the Ca-U-Au-Ga compound CaUAu$_4$Ga$_4$ (#99) was studied in DFT-PBE, where its maximum on-site magnetic moment equals 2.57 μ_B, its volume magnetization μ$_{0M}$ equals 0.00 T, its Fermi-level spin polarization magnitude equals 0.0 % and its energy by which FM order is favored over the best competing order equals -9 meV per magnetic atom.
Within DFT (r2SCAN), sodium copper phosphide (NaCu$_2$P) (#129) is found to have a ρ of 4.14 g cm⁻³, an E$_{hull}$ (compound itself excluded from the hull) of 13 meV per atom and a cohesive energy of the solid of 3.37 eV atom⁻¹.
vanadium iron beryllium boride (V$_3$Fe$_3$BeB$_2$) (#189) was studied in DFT-PBE, where its ρ equals 6.65 g cm⁻³, its E$_{hull}$ (compound itself excluded from the hull) equals 34 meV per atom, its cohesive energy of the solid equals 5.69 eV atom⁻¹ and its DOS at the Fermi level equals 0.55 per eV per atom.
Ac2RhTl4In4 (P4/mmm) was studied in DFT (r2SCAN), where its theoretical electronic band gap equals 0.0 eV.
Within r2SCAN+rVV10, LaCuSb2 (P4/nmm) is found to have an E$_{form}$ of -0.8 eV atom⁻¹.
Within r2SCAN+rVV10, cesium palladium selenide (Cs$_2$PdSe$_2$) (#72) is found to have a frequency of the highest optical mode at q = 0 neglecting LO–TO splitting of 183 1/cm.
the Zr-Ni-In compound ZrNiIn (#189) (wavelength: 633, thickness: 10) was studied in r2SCAN+rVV10, from the optical spectrum, where its ω$_p$,intra equals 2.57 eV.
Within r2SCAN+U, Pb2TiVO6 (I4mm) is found to have a net magnetic moment μ of 0.0 μB per atom.